With r2SCAN with HSE06 band edges, we obtain for a Si-on-Sc antisite defect in thortveitite (Sc₂Si₂O₇) (growth conditions most conducive to defect formation) (remark: further charges may be stable) a formation energy for EF in the middle of the band gap of 1.37 eV.
Calculations on a H-site vacancy in C₉H₇NO₄Zn (C2/c, monoclinic) (8f position, fractional coordinates 0.23, 0.17, 0.12, with the compound's decomposition products as reservoirs) with r2SCAN+rVV10 with HSE06 band edges yield a formation energy for EF in the middle of the band gap of 1.30 eV.
With r2SCAN with HSE06 band edges, we obtain for a Sr-on-Ca antisite defect in tetragonal double perovskite Sr₂CaWO₆ (growth conditions most conducive to defect formation) (remark: The perfect crystal gains by a distortion that a defect or a carrier set off in another calculation, so it is probably unstable at 0 K, and these numbers are for the undistorted form) a formation energy for EF in the middle of the band gap of 0.34 eV.
Calculations on a Sr-site vacancy in SrIn₂P₂ (P6₃/mmc, hexagonal) (growth conditions most conducive to defect formation) with r2SCAN+rVV10 with HSE06 band edges (remark: further charges may be stable) yield a formation energy for EF in the middle of the band gap of 0.48 eV.
With r2SCAN+rVV10 with HSE06 band edges, we obtain for a Zr-site vacancy in Ba₂ZrS₄ (I4/mmm, tetragonal) (growth conditions most conducive to defect formation) (remark: The perfect crystal gains by a distortion that a defect or a carrier set off in another calculation, so it is probably unstable at 0 K, and these numbers are for the undistorted form) a formation energy for EF in the middle of the band gap of 1.23 eV.
Calculations on S on Sb's site in monoclinic NaSbS2 (C2/c) (in the growth that favours it most) with r2SCAN with HSE06 band edges (remark: further charges may be stable) yield a formation energy for EF in the middle of the band gap of 0.08 eV.
Calculations on interstitial Mg in MgTa2O6 (Pbcn) (in the growth that favours it most) with r2SCAN with HSE06 band edges (remark: further charges may be stable) yield a formation energy for EF in the middle of the band gap of -0.84 eV.
Calculations on Ga on Al's site in GaAl2N3 (Cc) (site 4a at 0 0.25 0.5, in the growth that favours it most) with r2SCAN with HSE06 band edges yield a formation energy for EF in the middle of the band gap of 0.05 eV.